Computed values

At the DFT-r2SCAN level, Ag2SiS3 (Cmc21, no. 36) shows a mh* (∥ a) of 0.47 m_e, a hole effective mass along the c axis of 1.9 m_e and a m*h,b of 3.2 m_e.
According to DFT-r2SCAN, Sr2MgMoN4 (Pmmn, no. 59) has a mh* (∥ a) of 1.4 m_e, a m*h,b of 2.8 m_e and a hole effective mass along the c axis of 3.8 m_e.
According to r2SCAN+rVV10, C4H6N2O (C2/c, no. 15) has a hole effective mass along the c axis of 1.9 m_e, a m*h,b of 2.6 m_e and a mh* (⊥ bc plane) of 5.4 m_e.
According to r2SCAN+rVV10, RbAuTe (Pmma, no. 51) has a mh* (∥ a) of 0.53 m_e, a m*h,b of 0.59 m_e and a hole effective mass along the c axis of 0.76 m_e.
At the r2SCAN+rVV10 level, Y3Ag3HfTe8 (R-3m, no. 166) shows a hole eff. mass (ab plane) of 0.23 m_e and a hole effective mass along the c axis of 0.87 m_e.
At the r2SCAN+rVV10 level, BiAl2Se4 (P4/nnc, no. 126) shows a hole eff. mass (ab plane) of 2.7 m_e and a hole effective mass along the c axis of 1.6 m_e.
At the r2SCAN+rVV10 level, CsKS3 (Cmc21, no. 36) shows a hole effective mass along the c axis of 3.5 m_e, a mh* (∥ a) of 4.2 m_e and a m*h,b of 15 m_e.
At the r2SCAN+rVV10 level, RbYCuCl5 (C2/c, no. 15) shows a m*h,b of 6.6 m_e, a hole band mass in a direction inclined at 8° to [100] of 10 m_e and a hole effective mass at 8° from the normal to the ab plane of 25 m_e.
At the r2SCAN+rVV10 level, YGaCl4 (C2/c, no. 15) shows a hole band mass in a direction inclined at 11° to [001] of 1.8 m_e, a valence-band hole effective mass at an angle of 11° to the reciprocal axis a* of 13 m_e and a m*h,b of 35 m_e.
According to DFT-r2SCAN, PuSbO5 (C2/c, no. 15) has a hole effective mass at 4° from the normal to the ab plane of 43 m_e.
At the r2SCAN+rVV10 level, BeSnF4 (P21/m, no. 11) shows a hole band mass in a direction inclined at 5° to [001] of 1.2 m_e, a m*h,b of 4.8 m_e and a valence-band hole effective mass at an angle of 5° to the reciprocal axis a* of 19 m_e.
At the r2SCAN+rVV10 level, Fr2Cd2Te2S (C2/m, no. 12) shows a m*h,b of 0.40 m_e, a hole effective mass at 15° from the normal to the ab plane of 1.9 m_e and a hole band mass in a direction inclined at 15° to [100] of 3.4 m_e.
At the DFT-r2SCAN level, Sr2Zr3O8 (C2/m, no. 12) shows a m*h,b of 1.8 m_e, a hole band mass in a direction inclined at 25° to [100] of 3.2 m_e and a hole effective mass at 25° from the normal to the ab plane of 5.5 m_e.
At the r2SCAN+U level, K2UBr5 (Pnma) shows a m*h,b of 20 m_e and a hole effective mass along the c axis of 31 m_e.
At the DFT-r2SCAN level, CuPtO2 (Pmna, no. 53) shows a hole effective mass along the c axis of 1.6 m_e, a m*h,b of 1.9 m_e and a mh* (∥ a) of 2.4 m_e.
According to r2SCAN+rVV10, AgBr2Cl6 (C2/c) has a m*h,b of 4.7 m_e, a mh* at 19° from [101] of 7.6 m_e and a mh* at 22° from [10−1] of 9.1 m_e.
According to r2SCAN+rVV10, Rb3Ce2ScS6 (C2/m) has a m*h,b of 33 m_e and a mh* (∥ a) of 34 m_e.
At the r2SCAN+U level, BiCr2TaO8 (Cmmm, no. 65) shows a m*h,b of 1.9 m_e, a hole effective mass along the c axis of 3.6 m_e and a mh* (∥ a) of 14 m_e.
At the r2SCAN+rVV10 level, C2H6Cl4STe (P21/c, no. 14) shows a hole band mass in a direction inclined at 2° to [001] of 4.1 m_e, a m*h,b of 4.5 m_e and a valence-band hole effective mass at an angle of 2° to the reciprocal axis a* of 16 m_e.
At the DFT-r2SCAN level, Na2ReN3 (Cmc21, no. 36) shows a hole effective mass along the c axis of 4.5 m_e, a m*h,b of 4.5 m_e and a mh* (∥ a) of 30 m_e.
At the DFT-r2SCAN level, Nd2GeO5 (P21/c, no. 14) shows a hole band mass in a direction inclined at 7° to [001] of 3.4 m_e, a m*h,b of 7.6 m_e and a valence-band hole effective mass at an angle of 7° to the reciprocal axis a* of 36 m_e.
At the DFT-r2SCAN level, BaIrSbO6 (P312, no. 149) shows a hole eff. mass (ab plane) of 1.7 m_e.
According to r2SCAN+rVV10, Rb5AgAs2 (P63/mmc) has a hole eff. mass (ab plane) of 2.1 m_e and a hole effective mass along the c axis of 2.4 m_e.
At the r2SCAN+rVV10 level, K3Tm2SbTe6 (C2/m, no. 12) shows a hole band mass in a direction inclined at 2° to [100] of 0.75 m_e, a m*h,b of 0.83 m_e and a hole effective mass at 2° from the normal to the ab plane of 13 m_e.